Simulation summary

According to DFT (r2SCAN), CuPS3 (space group C2/m) has a highest polar longitudinal frequency of 592 cm-1. According to r²SCAN+rVV10, AcI₄Tl (space group C2/m, No. 12) has a mean Bader basin volume (Tl) of 34.2 Å³, a mean Bader basin volume (Ac) of 27.2 Å³ and a mean Bader basin volume (I) of 54.2 Å³. According to r²SCAN+rVV10, Bi(0001) on MoO2(100) (tugarinovite structure) has a work of separation of 0.50 J/m², a work of adhesion (at most twice the metal's surface energy) of 0.50 J/m², a contact angle of 53 degrees and a spacing of 2.32 Å. According to vdW-DF, Mo₂ReS₄SeTe (space group Cm, No. 8) (remark: doubtful: it includes the strain energy of another functional's geometry) has an energy of mixing from Mo3S4SeTe and Re3S4SeTe in the Cm structure of 23.62 meV/atom.